First-principles data

Crystal, Symmetry, Method, Result
ScZr2NbC4, P2/m, PBEsol+DMFT, γ 2.824 mJ/(mol K²)
AgCrZrS4, "Imma, orthorhombic", r²SCAN, 50 K vibrational entropy 25.2 J/(mol K); 100 K vibrational entropy 70.0 J/(mol K); 200 K vibrational entropy 151.9 J/(mol K); 298 K vibrational entropy 211.4 J/(mol K); 600 K vibrational entropy 327.6 J/(mol K); 1000 K vibrational entropy 415.1 J/(mol K)
Ni9S10, "P-1, triclinic", r²SCAN, hull distance 39 meV per atom; cohesive energy Ec 4.21 eV/atom; total DOS at the Fermi energy 0.40 per eV per atom; unrenormalized Sommerfeld coefficient γ0 17.9 mJ/(mol K²); crystallographic density Dx 5.18 g/cm³
DyMg2Cu9, "P63/mmc, hexagonal", r²SCAN, hull distance 0.0 meV per atom; total DOS at the Fermi energy 0.37 per eV per atom; unrenormalized Sommerfeld coefficient γ0 10.6 mJ/(mol K²); crystallographic density Dx 7.64 g/cm³
Hf2Ni2Zn, "P4/mbm, tetragonal", r²SCAN, hull distance 20 meV per atom; cohesive energy Ec 5.14 eV/atom; total DOS at the Fermi energy 0.75 per eV per atom; unrenormalized Sommerfeld coefficient γ0 8.85 mJ/(mol K²); crystallographic density Dx 11.48 g/cm³; formation energy per atom including spin-orbit coupling -0.451 eV/atom
Ag6ZnAl5, "C2/m, monoclinic", r²SCAN, hull distance 38 meV per atom; cohesive energy Ec 3.06 eV/atom; total DOS at the Fermi energy 0.23 per eV per atom; unrenormalized Sommerfeld coefficient γ0 6.5 mJ/(mol K²); crystallographic density Dx 7.27 g/cm³
BaGe2O4, "P21/c, monoclinic", "PET-MAD, harmonic, at constant volume, on a structure that the potential relaxed and DFT didn't", harmonic heat capacity at 298 K by a learned potential 137.2 J/(mol K)
ZrPd12Au6, "R-3, rhombohedral", r²SCAN, hull distance 0.0 meV per atom; cohesive energy Ec 4.24 eV/atom; total DOS at the Fermi energy 0.39 per eV per atom; unrenormalized Sommerfeld coefficient γ0 17.3 mJ/(mol K²); crystallographic density Dx 13.97 g/cm³; formation energy per atom including spin-orbit coupling -0.277 eV/atom
CdInPS, "R3m, rhombohedral", PET-OMAD-S (machine-learned potential), wavenumber of the lowest-lying optical phonon at the Brillouin zone centre (negative if imaginary) 46.67 cm^-1; directionally averaged linear coefficient of thermal expansion (CTE) at room temperature 5.186 ppm/K; Grüneisen coefficient at a temperature of 300 K 0.623; Cp (300 K) 91.88 J/(mol K); third-law entropy at 298.15 K 135.84 J/(mol K)
L12 Pd3Sn, -, PBEsol+DMFT, γ 1.560 mJ/(mol K²)
Ti2Se5, "P21/m, monoclinic", "PET-MAD, harmonic, at constant volume, on a structure that the potential relaxed and DFT didn't", harmonic heat capacity at 298 K by a learned potential 164.5 J/(mol K)
MnTeSe4, "C2/m, monoclinic", r2SCAN+rVV10, Cv (T = 50 K) 57.6 J/(mol K); Cv (T = 100 K) 108.6 J/(mol K); Cv (T = 200 K) 136.8 J/(mol K); Cv (T = 298 K) 143.4 J/(mol K); Cv (T = 600 K) 148.2 J/(mol K); Cv (T = 1000 K) 148.8 J/(mol K)